Calculations on tetragonal Zr3Ni (space group No. 123) with PBEsol yield a unit cell volume of 75.64 Å³ and a number of formula units Z of 1.
With r2SCAN+U, we obtain for trigonal CdMnPuO6 (space group No. 163) a unit cell volume of 226.3 Å³ and a number of atoms in the cell of 18.
Calculations on cubic NbNi3 (space group No. 221) with AM05 yield a unit cell volume (4 atoms) of 48.20 Å³ and a volume per atom of 12.05 Å³.
Calculations on MgNiZn (space group Imma) with PBEsol yield a unit-cell volume (12 atoms) of 168.7 Å³ and a volume per atom of 14.06 Å³.
With r2SCAN+rVV10, we obtain for triclinic CsAg2AuBr8 (space group No. 2) a unit cell volume of 376.6 Å³ and a number of atoms in the cell of 12.
With r2SCAN+rVV10, we obtain for monoclinic HgMoO4 (mercury(II) molybdate) (space group No. 15) a volume of the unit cell of 321.8 Å³, a number of formula units Z of 4 and a volume per atom of 13.41 Å³.
With r2SCAN-L, we obtain for linnaeite (tricobalt tetrasulfide) a cell volume (Z = 8) of 847.8 Å³.
With r2SCAN+rVV10, we obtain for monoclinic Ca3PdS4 (space group No. 12) a volume of the unit cell (Z = 2) of 346.2 Å³.
With WC, we obtain for cubic MgTaCo2 (space group No. 225) a unit cell volume of 212.9 Å³, a number of atoms in the cell of 16 and a volume per atom of 13.30 Å³.
Calculations on antifluorite Mg2Ge (space group Fm-3m) with PBE yield a unit cell volume of 276.1 Å³ and a number of formula units Z of 4.
Calculations on monoclinic In2GeHfO7 (space group No. 8) with MACE-MPA-0+D3(BJ) (machine-learned potential) yield a cell volume of 315.2 Å³ and a number of atoms in the cell of 22.
With r2SCAN, we obtain for orthorhombic Cu2ZnSnSe2S2 (space group No. 42) a unit-cell volume of 684.5 Å³ and a number of atoms in the cell of 32.
With r2SCAN, we obtain for cubic strontium titanate a unit-cell volume (5 atoms) of 59.60 Å³.
With rev-vdW-DF2, we obtain for hexagonal GeHCl3 (space group No. 173) a unit cell volume (Z = 2) of 256.0 Å³.
Calculations on monoclinic RhCoAl2 (space group No. 12) with PW91 (remark: not the ground state) yield a unit-cell volume of 107.8 Å³ and a number of formula units Z of 2.
Calculations on orthorhombic Zr3NiO (space group No. 63) with PET-MAD-S 1.6 (machine-learned potential) yield a conventional cell volume (20 atoms) of 322.5 Å³ and a volume per atom of 16.13 Å³.